DFT results

dmitryivanovite (Al2CaO4) by r2SCAN => magnetic moment per formula unit 0.00 μB
GdNSn (P4/nmm) by optB86b-vdW+U (remark: another spin order may be lower) => net moment 6.63 μB/formula unit
SnVS3Se (P3m1) by optB88-vdW (remark: another spin order may be lower) => total magnetic moment 0.57 μB per formula unit
C10H10Br2Cl4CuN2 (P-1) by r2SCAN+rVV10 => net moment per formula unit 1.00 μB